First-principles data

Compound & Space group & Theory & Result \\
\hline
CoNb2 & #139 & PBEsol+DMFT & electronic heat capacity coefficient γ 18.651 mJ/(mol K²) \\
CoLiPO4 & #15 & r2SCAN+U & vibrational entropy (50 K) 3.5 J/(mol K); vibrational entropy (100 K) 21.0 J/(mol K); vibrational entropy (200 K) 67.2 J/(mol K); vibrational entropy (298 K) 108.5 J/(mol K); vibrational entropy (600 K) 204.4 J/(mol K); vibrational entropy (1000 K) 286.3 J/(mol K) \\